DFT results

Na2WO4 (Fd-3m)
functional: vdW-DF2
unit cell volume (Z = 8): 793.5 Å³

Hf1 Ru2 Si1 (Fm3̄m, #225)
functional: r2SCAN+rVV10
cell volume V: 230.4 Å³
number of formula units Z: 4
volume per atom: 14.40 Å³

lanthanum cobaltate (R3̄c, #167)
functional: vdW-DF
conventional cell volume (hexagonal axes): 354.6 Å³
number of atoms in the cell: 30
volume per atom: 11.82 Å³

Bi2 Ge1 S2 Te2 (R3m, #160)
functional: rVV10
volume of the conventional unit cell (hexagonal axes): 619.8 Å³
number of formula units Z: 3
volume per atom: 29.51 Å³

Ag2 Cu1 Hf1 (P4/nmm, #129)
functional: DFT (r2SCAN)
unit cell volume (8 atoms): 136.9 Å³

Al1 In1 Te3 (P6₃/mmc, #194)
functional: revPBE+D3(BJ)
volume of the unit cell (Z = 2): 303.7 Å³

Y2Au3Si (Pmm2)
functional: DFT (r2SCAN)
unit cell volume: 125.6 Å³
number of atoms in the cell: 6

Au5NiSb (P4/mmm)
functional: DFT (r2SCAN)
volume of the unit cell (7 atoms): 130.9 Å³